{"formula": "Pb4GeS2Se3", "sg": "R-3m", "xc": "SevenNet-l3i5 (machine-learned potential)", "unit cell volume (hexagonal axes, 30 atoms) [Å³]": 822.3}
{"formula": "TiVInC", "sg": "No. 187", "xc": "DFT-LDA", "unit-cell volume (8 atoms) [Å³]": 108.3, "volume per atom [Å³]": 13.53}
{"formula": "Pt2SiGe", "sg": "Pmc21", "xc": "r²SCAN", "conventional cell volume [Å³]": 126.3, "number of formula units Z": 2}
{"formula": "Ta4VTe4", "sg": "Pbam", "xc": "r2SCAN+rVV10", "cell volume [Å³]": 965.5, "number of formula units Z": 4}
{"formula": "VCo3B2", "sg": "P6/mmm", "xc": "HSE", "unit cell volume (Z = 1) [Å³]": 54.89, "volume per atom [Å³]": 9.149}
{"formula": "PtRh", "sg": "No. 59", "xc": "PET-OMAD-S (machine-learned potential)", "unit cell volume [Å³]": 56.85, "number of atoms in the cell": 4}
{"formula": "SiO2 (silica)", "sg": "No. 164", "xc": "HSE06+D3(BJ)", "unit cell volume (3 atoms) [Å³]": 27.32}
{"formula": "SiPt", "sg": "No. 119", "xc": "MACE-MPA-0 (machine-learned potential)", "unit cell volume (4 atoms) [Å³]": 62.25}